## Cs3Ge9(NH3)2 (P21/c)
r2SCAN results
E above hull: 11 meV atom⁻¹
atomisation energy per atom: 3.26 eV/atom
D_calc: 3.71 g/cm3

## CsPb2PdBr8 (P-1)
r2SCAN+rVV10 results
total magnetic moment per atom: 0.0 μB/atom

## La2Au3Sn (Pmm2)
r2SCAN results
real dielectric function ε_1(633 nm): -0.54
imaginary part of the dielectric constant at a wavelength of 633 nm: 15

## CdxMg1−xS (x = 0.0625)/Ge heterojunction, pseudomorphic on GaAs(110)
HSE06 + SOC results
remark: this method failed a lab check: barrier for electrons
CBO (Ge − Cd0.0625Mg0.9375S): -0.427 eV

## NiSc2GeO6 (R3)
r2SCAN+U results
antiferromagnetic ordering temperature: 6.0 K
mean-field transition temperature T_MF: 7.9 K
Θ_CW: -4.5 K
magnon energy bandwidth: 2.3 meV
speed of the fastest magnons: 1.1 km s⁻¹
slowest spin-wave velocity v_sw: 0.67 km s⁻¹

## KSmTe2 (R-3m)
r2SCAN+rVV10 results
specific heat capacity at constant volume c_V (T = 298 K): 0.220 kJ/(kg K)

## platinum(IV) oxide (R-3m)
r2SCAN+rVV10 results
5d orbital population per Pt atom (occupied states): 7.6
Pt 5d-band center vs. VBM (occupied states): -3.85 eV
2p orbital population per O atom (occupied states): 4.8
O 2p-band center vs. VBM (occupied states): -4.41 eV

## Gd3Al5O12 (Ia-3d), neutral O vacancy, O-rich
r2SCAN results
E_f (unrelaxed): 7.07 eV
change in total magnetic moment: 0.0 μB